Calculated properties

| formula | symmetry | theory | result |
|---|---|---|---|
| V4O7F5 | P1, #1 | HSE06 | calculated smallest direct gap 2.57 eV |
| Cd3BeSe4 | I-42m, #121 | HSE06 | calculated smallest direct gap 2.07 eV |
| RbTlSrCl6 | P-31c, #163 | HSE06 | calculated smallest direct gap 3.91 eV; calculated fundamental gap including spin–orbit effects 3.91 eV; calculated lowest direct energy gap with spin–orbit effects 3.91 eV |
| ScSeBr | Pmmn, #59 | HSE06 | calculated smallest direct gap 2.41 eV |